Simulation summary

Formula; Symmetry; System; experimental value; Functional; Remark; Result
AgTiS2; R-3m; -; -; r2SCAN; -; "energy above the convex hull 67 meV per atom; cohesive energy per atom 4.43 eV atom⁻¹; density of states at the Fermi level 0.43 per eV per atom; band-structure Sommerfeld coefficient γ_band 4.04 mJ/(mol K²); crystal density 4.74 g/cc"
TiNb6Mo3; P21/m; -; -; r2SCAN; -; "energy above the convex hull 19 meV per atom; cohesive energy per atom 6.09 eV atom⁻¹; density of states at the Fermi level 0.92 per eV per atom; band-structure Sommerfeld coefficient γ_band 21.7 mJ/(mol K²); crystal density 8.67 g/cc"
orthorhombic Mn3V2O8; -; -; -; r2SCAN+U, quasi-harmonic to first order, at constant pressure, with the electrons' part, if any; -; r2SCAN+U isobaric heat capacity at 300 K 250 J/(mol K)
La2Pt4InSn; P-3m1; -; -; r2SCAN; -; "energy above the convex hull 32 meV per atom; cohesive energy per atom 5.55 eV atom⁻¹; density of states at the Fermi level 0.50 per eV per atom; band-structure Sommerfeld coefficient γ_band 9.36 mJ/(mol K²); crystal density 12.15 g/cc; heat of formation with spin-orbit effects included -0.978 eV atom⁻¹"
La12Ru6Bi; Im-3; -; -; r2SCAN; -; "energy above the convex hull 92 meV per atom; cohesive energy per atom 4.92 eV atom⁻¹; density of states at the Fermi level 1.03 per eV per atom; band-structure Sommerfeld coefficient γ_band 46.2 mJ/(mol K²); crystal density 7.43 g/cc; heat of formation with spin-orbit effects included -0.328 eV atom⁻¹"
Sc2Zr2N3; C2/m; -; -; r2SCAN; -; "energy above the convex hull 77 meV per atom; cohesive energy per atom 6.60 eV atom⁻¹; density of states at the Fermi level 0.33 per eV per atom; band-structure Sommerfeld coefficient γ_band 5.46 mJ/(mol K²); crystal density 5.51 g/cc"
Nb2Pt3; Immm; (001) face, 7.1 Å slab; -; PBEsol+DMFT; -; γ 20.505 mJ/(mol K²)
germanium-antimony-sulfur glass (8 at.% Ge, 22 at.% Sb and 70 at.% S); -; -; -; r2SCAN+rVV10; a learned potential made the glass; "S_vib(300 K) 4.16 k_B per atom; zero point energy EZP 37.2 meV per atom"
CoNi3Rh2; C2/m; -; -; r2SCAN; -; "energy above the convex hull 48 meV per atom; cohesive energy per atom 4.89 eV atom⁻¹; density of states at the Fermi level 1.01 per eV per atom; band-structure Sommerfeld coefficient γ_band 14.34 mJ/(mol K²); crystal density 10.22 g/cc"
ordered Sr0.5Ca1.5Al3O6; R3m; -; -; r2SCAN, quasi-harmonic to first order, at constant pressure, with the electrons' part, if any; -; heat capacity at constant pressure at 300 K (r2SCAN) 194 J/(mol K)
HfZrNbTe6; P3m1; -; -; PBEsol+DMFT; -; γ 13.959 mJ/(mol K²)
VSe2; P6_3mc; -; -; PBEsol+DMFT; -; γ 14.079 mJ/(mol K²)
Zr12Al3Sb; Pmmm; -; -; r2SCAN; -; "energy above the convex hull 70 meV per atom; cohesive energy per atom 5.41 eV atom⁻¹; density of states at the Fermi level 0.95 per eV per atom; band-structure Sommerfeld coefficient γ_band 35.8 mJ/(mol K²); crystal density 6.26 g/cc; heat of formation with spin-orbit effects included -0.312 eV atom⁻¹"
RhRuAl2; Fm-3m; -; -; PBEsol; -; "lowest optical-branch frequency at the BZ center (negative for an imaginary mode) 215.2 cm^-1; orientation-averaged linear thermal expansion coefficient αL(300 K) 7.747 ppm/°C; macroscopic Grüneisen parameter at 300 K 1.801; Cp at 300 K 90.04 J/(mol K); 298.15 K entropy 96.52 J/(mol K)"
Hf3TaMn4; P4/mmm; -; -; r2SCAN; -; "energy above the convex hull 122 meV per atom; cohesive energy per atom 5.02 eV atom⁻¹; density of states at the Fermi level 0.75 per eV per atom; band-structure Sommerfeld coefficient γ_band 14.16 mJ/(mol K²); crystal density 11.91 g/cc; heat of formation with spin-orbit effects included -0.034 eV atom⁻¹"
Ca3N2; P63/mmc; -; Ca3N2 (Ia-3): standard entropy 100 J/(mol K) (298 K); PBEsol; -; 298.15 K entropy 123.35 J/(mol K)
Pd4AgAl; P4/mmm; -; -; r2SCAN; -; "energy above the convex hull 34 meV per atom; cohesive energy per atom 4.24 eV atom⁻¹; density of states at the Fermi level 0.41 per eV per atom; band-structure Sommerfeld coefficient γ_band 5.76 mJ/(mol K²); crystal density 10.36 g/cc"
La2InSb4; P-4m2; -; -; r2SCAN+rVV10; -; "energy above the convex hull 18 meV per atom; cohesive energy per atom 4.10 eV atom⁻¹; density of states at the Fermi level 0.25 per eV per atom; band-structure Sommerfeld coefficient γ_band 4.20 mJ/(mol K²); crystal density 6.80 g/cc; heat of formation with spin-orbit effects included -0.923 eV atom⁻¹"
In2HfGeTe6; P-3; -; -; PET-MAD, harmonic, at constant volume, on a structure that the potential relaxed and DFT didn't; -; MLIP harmonic CV(298 K) 242 J/(mol K)
K2Pa2PuSe6; C2/m; -; -; r2SCAN+rVV10; -; "energy above the convex hull 41 meV per atom; cohesive energy per atom 4.91 eV atom⁻¹; density of states at the Fermi level 0.36 per eV per atom; band-structure Sommerfeld coefficient γ_band 9.5 mJ/(mol K²); crystal density 5.85 g/cc; heat of formation with spin-orbit effects included -1.663 eV atom⁻¹"
Nb2Pt; I4/mcm; biaxial ε∥ = -1.6%, (001) plane; -; PBEsol+DMFT; -; γ 7.971 mJ/(mol K²)
V2S3; R-3c; -; -; PBEsol+DMFT; -; γ 4.510 mJ/(mol K²)
MgCo2In; P4/mmm; -; -; PBEsol+DMFT; -; γ 8.784 mJ/(mol K²)
Mg3Pt2; C2/m; -; -; r2SCAN; -; "energy above the convex hull 54 meV per atom; cohesive energy per atom 4.06 eV atom⁻¹; density of states at the Fermi level 0.29 per eV per atom; band-structure Sommerfeld coefficient γ_band 3.45 mJ/(mol K²); crystal density 9.49 g/cc; heat of formation with spin-orbit effects included -0.730 eV atom⁻¹"
NiAuIn2; P-3m1; (11-20) face, 4.2 Å slab; -; PBEsol+DMFT; -; γ 6.512 mJ/(mol K²)
WRh2Ir; Cmcm; -; -; r2SCAN; -; "energy above the convex hull 3 meV per atom; cohesive energy per atom 6.81 eV atom⁻¹; density of states at the Fermi level 0.68 per eV per atom; band-structure Sommerfeld coefficient γ_band 6.44 mJ/(mol K²); crystal density 17.04 g/cc; heat of formation with spin-orbit effects included -0.312 eV atom⁻¹"
YScCuAg; P4mm; -; -; r2SCAN; -; "energy above the convex hull 36 meV per atom; cohesive energy per atom 3.99 eV atom⁻¹; density of states at the Fermi level 0.61 per eV per atom; band-structure Sommerfeld coefficient γ_band 5.72 mJ/(mol K²); crystal density 6.25 g/cc"
La2Ti3MnB4; C222; -; -; PBEsol+DMFT; -; γ 30.32 mJ/(mol K²)
Ba3Sc2F12; P4/mbm; -; -; r2SCAN; -; "heat capacity at constant volume (50 K) 80 J/(mol K); heat capacity at constant volume (100 K) 192 J/(mol K); heat capacity at constant volume (200 K) 321 J/(mol K); heat capacity at constant volume (298 K) 371 J/(mol K); heat capacity at constant volume (600 K) 410 J/(mol K); heat capacity at constant volume (1000 K) 418 J/(mol K)"
YbNiB4; Pbam; -; -; r2SCAN; -; "energy above the convex hull 30 meV per atom; cohesive energy per atom 5.76 eV atom⁻¹; density of states at the Fermi level 0.34 per eV per atom; band-structure Sommerfeld coefficient γ_band 4.74 mJ/(mol K²); crystal density 8.18 g/cc; heat of formation with spin-orbit effects included -0.541 eV atom⁻¹"
ScPtNiZn; I-4m2; -; -; PBEsol+DMFT; -; γ 3.776 mJ/(mol K²)
Mg2Rh5SiB2; P4/mbm; -; -; r2SCAN; -; "energy above the convex hull 0.0 meV per atom; cohesive energy per atom 5.52 eV atom⁻¹; density of states at the Fermi level 0.18 per eV per atom; band-structure Sommerfeld coefficient γ_band 4.3 mJ/(mol K²); crystal density 8.23 g/cc"